r2SCAN meta-GGA run on AgCuGaF6 in C2/c finished: vibrational free energy (50 K) = 47 meV/atom, vibrational free energy (100 K) = 44 meV/atom, vibrational free energy (200 K) = 29 meV/atom, vibrational free energy (298 K) = 5 meV/atom, vibrational free energy (600 K) = -109 meV/atom, vibrational free energy (1000 K) = -317 meV/atom
r2SCAN meta-GGA run on LiIrF6 in R-3 finished: vibrational free energy (50 K) = 55 meV/atom, vibrational free energy (100 K) = 53 meV/atom, vibrational free energy (200 K) = 40 meV/atom, vibrational free energy (298 K) = 18 meV/atom, vibrational free energy (600 K) = -85 meV/atom, vibrational free energy (1000 K) = -279 meV/atom
r2SCAN meta-GGA run on YSc3(BO3)4 in P-1 finished: vibrational free energy (50 K) = 98 meV/atom, vibrational free energy (100 K) = 97 meV/atom, vibrational free energy (200 K) = 91 meV/atom, vibrational free energy (298 K) = 79 meV/atom, vibrational free energy (600 K) = 12 meV/atom, vibrational free energy (1000 K) = -127 meV/atom
r²SCAN+rVV10 run on copper indium selenide (CuInSe2) in P-4m2 finished: vibrational free energy (50 K) = 24 meV/atom, vibrational free energy (100 K) = 18 meV/atom, vibrational free energy (298 K) = -43 meV/atom, vibrational free energy (600 K) = -197 meV/atom, vibrational free energy (1000 K) = -461 meV/atom